Simulation summary

- amorphous La2Si2O7, Hf on La's site, mean over sites: hybrid DFT (HSE06) (remark: this method failed its lab check; a learned potential made the glass) effective U for charge state 0 -0.53 eV
- hexagonal YScZn$_2$Sn$_2$ (space group P6$_3$/mmc, #194), (10-10) slab, outermost layer ZnSn, subsurface YSc: DFT (r2SCAN) perpendicular relaxation of the outermost zinc atoms away from the slab's central plane 0.25 Å, perpendicular relaxation of the outermost tin atoms away from the slab's central plane -0.02 Å
- beta-TeO$_2$, oxygen self-interstitial (O$_{i}$), at the allowed chemical potentials that minimize its formation energy: r2SCAN+rVV10 with HSE06 band edges (remark: further charges may be stable) E$_f$(q = 0, E$_F$ = E$_{VBM}$) 1.62 eV, E$_f$(q = -2, E$_F$ = E$_{VBM}$) 5.43 eV
- rhombohedral YBi(BO$_3$)$_2$ (space group R-3, #148), mobile electrons: HSE06 with spin–orbit coupling maximum power factor divided by relaxation time at 300 K 13 ×10¹⁰ W/(m K² s), maximum power factor divided by relaxation time at 600 K 20 ×10¹⁰ W/(m K² s), maximum power factor divided by relaxation time at 900 K 19 ×10¹⁰ W/(m K² s)
- monoclinic Na$_2$Np$_2$VS$_6$ (space group C2/m, #12): DFT (r2SCAN) electron effective mass for density of states calculations 9.9 m0, electron effective density of states (Nc) at 300 K 7.9e+20 cm⁻³, ΔE to next CB (same spin) 0.00 eV, ΔE from CBM to opposite-spin CBM 0.88 eV, m$_h$ 7.6 m0, m$_{dh}$* 4.1 m0
- La2O2(SO4) (space group C2/c), at 600 K: DFT (r2SCAN) κ$_L$ 1.9 W m-1 K-1, lattice thermal conductivity without isotope scattering 1.9 W m-1 K-1, lattice thermal conductivity κ$_L$ for 100 nm grains 1.7 W m-1 K-1, phonon thermal diffusivity 0.69 mm²/s, volumetric heat capacity at constant volume 2.69 MJ/(m³ K), heat-capacity-weighted mean anharmonic linewidth relative to frequency (%) 5.4
- orthorhombic La$_2$InBi$_5$ (space group Cmmm, #65): r2SCAN+rVV10 optical reflectivity R at 450 nm 63 %, optical reflectivity R at 550 nm 65 %, optical reflectivity R at 633 nm 65 %, optical reflectivity R at 650 nm 65 %
- trigonal Mg$_2$Ga$_2$Te$_5$ (space group P-3m1, #164): r2SCAN+rVV10 vibrational contribution to the free energy at 50 K 23 meV per atom, vibrational contribution to the free energy at 100 K 17 meV per atom, vibrational contribution to the free energy at 200 K -9 meV per atom, vibrational contribution to the free energy at 298 K -46 meV per atom, vibrational contribution to the free energy at 600 K -203 meV per atom, vibrational contribution to the free energy at 1000 K -471 meV per atom
- tetragonal Bi$_2$O$_2$Se (space group I4/mmm, #139), indium replacing bismuth (In$_{Bi}$), with 25% indium: TM theoretical largest eigenvalue gap in the neighborhood of the Fermi level 1.021 eV, theoretical ε(lowest unoccupied) − ε(highest occupied) 1.021 eV
- Hf4Fe3Pt (space group Pmmm), spins alternating (100) planes: DFT-PBEsol magnetic moment 0.0 μ_B/atom
- triclinic SrZn(OH)$_4$·H$_2$O (space group P-1, #2): DFT (r2SCAN) formation energy relative to the convex hull 0.0 meV per atom, E$_{coh}$ 3.93 eV/atom, calculated density 3.06 g/cm3
- orthorhombic Cu$_2$SnS$_3$ (space group Cmc2$_1$, #36), mobile electrons: HSE06 with spin–orbit coupling Seebeck coefficient α for a doping density of 1e+18/cm³ at 600 K -338 μV K⁻¹, Seebeck coefficient α for a doping density of 1e+19/cm³ at 600 K -161 μV K⁻¹, Seebeck coefficient α for a doping density of 1e+20/cm³ at 600 K -65 μV K⁻¹
- Ba3Mn3N5 (space group P-1): DFT (r2SCAN) energy offset ΔE to the next same-spin valence band 0.01 eV
- monoclinic Ca$_2$TaVO$_6$ (space group P2$_1$/c, #14): hybrid DFT (HSE06) ε$_∞$ 4.44, refraction index 2.11, birefringence magnitude 0.023, reflectivity below the band gap 0.127, electronic polarizability α$_e$ 14.9 Å³ per formula unit
- monoclinic PbIr$_4$S$_8$ (space group C2, #5): hybrid DFT (HSE06) theoretical minimum direct band gap 1.19 eV, theoretical SOC-corrected band gap 0.40 eV, theoretical direct gap E$_g$,dir with spin-orbit coupling included 1.04 eV
- CdZnSe2 (space group Pmn21), Pm on Cd's site, in the growth that favours it most: r2SCAN+rVV10 with HSE06 band edges formation energy (E$_F$ = E$_g$/2) 0.79 eV